Compound & Symmetry & Method & Result \\
\hline
Mg2FePd9 & P4/mmm & r2SCAN with spin–orbit coupling & magnetocrystalline anisotropy K -0.18 MJ/m³; spin magnetization 0.31 T \\
MnRhIr2 & I4/mmm & r2SCAN with spin–orbit coupling & magnetocrystalline anisotropy K -8.87 MJ/m³; magneto-crystalline anisotropy energy E_MCA -3.1 meV per magnetic atom \\